C4H14Br2N2 [P21/c] / r²SCAN+rVV10 / hole mass (at 20° from c): 1.1 m_e / hole mass (at 20° from the normal to the bc plane): 4.0 m_e / hole mass (along b): 4.8 m_e
MgTa2N4 [Cmcm] / r2SCAN meta-GGA / hole mass (along a): 0.39 m_e / hole mass (along c): 0.57 m_e / hole mass (along b): 0.58 m_e
Sr2FeWO6 [P21/c] / r²SCAN+U / hole mass (along b): 2.0 m_e
Ni6OF11 [Cm] / r²SCAN+U / hole mass (along a): 2.6 m_e / hole mass (along b): 6.3 m_e
Rb2KAt3 [P-3m1] / r²SCAN+rVV10 / hole mass (in the ab plane): 2.2 m_e / hole mass (along c): 2.3 m_e
LiZnBO3 [P-1] / r2SCAN meta-GGA / hole mass (at 8° from [1−10]): 1.8 m_e / hole mass (at 8° from [111]): 2.2 m_e
LaCmO2Cl2 [P4mm] / r2SCAN meta-GGA / hole mass (in the ab plane): 4.1 m_e
TbPS [Pnma] / r2SCAN meta-GGA / hole mass (along a): 1.1 m_e / hole mass (along b): 1.3 m_e / hole mass (along c): 1.5 m_e
ordered Sb2Se1.5S1.5 [P21/m] / r²SCAN+rVV10 / hole mass (at 5° from the normal to the bc plane): 0.86 m_e / hole mass (along b): 1.4 m_e / hole mass (at 5° from c): 1.6 m_e
AgCoF3 [P-1] / r²SCAN+U / hole mass (at 22° from [11−1]): 5.5 m_e / hole mass (at 11° from [1−10]): 7.3 m_e / hole mass (at 10° from [011]): 13 m_e
C2H12N6O6S2Zn [Fdd2] / r²SCAN+rVV10 / hole mass (along c): 12 m_e / hole mass (along b): 17 m_e / hole mass (along a): 21 m_e
V2O5 [C2/m] / r2SCAN meta-GGA / hole mass (at 15° from the normal to the ab plane): 1.1 m_e / hole mass (at 15° from a): 9.8 m_e / hole mass (along b): 29 m_e
AuTeBr8 [P-1] / r²SCAN+rVV10 / hole mass (at 16° from [10−1]): 5.7 m_e / hole mass (at 17° from the normal to the ac plane): 14 m_e / hole mass (at 15° from [101]): 26 m_e
Sr2GeCl6 [P21/c] / r²SCAN+rVV10 / hole mass (at 2° from [10−1]): 2.7 m_e / hole mass (along b): 7.7 m_e / hole mass (at 22° from the normal to the bc plane): 8.1 m_e
BiMnInO6 [P-31c] / r²SCAN+U / hole mass (in the ab plane): 11 m_e / hole mass (along c): 4.3 m_e
CuC3N7H4 [P-1] / r²SCAN+rVV10 / hole mass (at 17° from b): 1.6 m_e / hole mass (at 21° from the normal to the bc plane): 4.8 m_e
Tl2(C2H2O4)(C2O4) [P21/c] / r²SCAN+rVV10 / hole mass (at 6° from the normal to the ab plane): 2.4 m_e / hole mass (along b): 7.8 m_e / hole mass (at 6° from a): 9.2 m_e
olivine-type NaHoGeO4 / r2SCAN meta-GGA / hole mass (along b): 1.5 m_e / hole mass (along c): 4.8 m_e
Sr2MnPaO6 [I4/mmm] / r²SCAN+U / hole mass (in the ab plane): 3.9 m_e / hole mass (along c): 0.58 m_e
ZnSe [R3m] / r2SCAN meta-GGA / hole mass (in the ab plane): 0.76 m_e / hole mass (along c): 1.2 m_e [experimental value: ZnSe (phase not stated): hole mass 0.6 m_e (300 K, zincblende and wurtzite not distinguished); ZnSe (zincblende, F-43m): hole mass 0.6 m_e]
ordered FrBr0.5Cl0.5 [R-3m] / r²SCAN+rVV10 / hole mass (in the ab plane): 4.1 m_e / hole mass (along c): 4.3 m_e
KAsClF3 [P-1] / r2SCAN meta-GGA / hole mass (at 10° from b): 3.1 m_e / hole mass (at 27° from a): 9.3 m_e / hole mass (at 11° from the normal to the ab plane): 23 m_e
Cs5NbS4F2 [Amm2] / r²SCAN+rVV10 / hole mass (along b): 33 m_e / hole mass (along c): 48 m_e
Cs2Sn2Se3 [P-1] / r²SCAN+rVV10 / hole mass (at 7° from a): 0.42 m_e / hole mass (at 12° from c): 1.4 m_e / hole mass (at 5° from the normal to the ac plane): 3.7 m_e